Cu2RaS2 [#139]
functional: HSEsol
calculated minimum direct energy gap: 1.54 eV
D_calc: 7.15 g/cm3
energy above the convex hull of competing phases: -28 meV per atom

Cu5Li2S5 [#156], spin polarization neglected
functional: DFT (r2SCAN)
D_calc: 4.34 g/cm3
energy of cohesion: 3.67 eV atom⁻¹
DOS(EF): 0.64 per eV per atom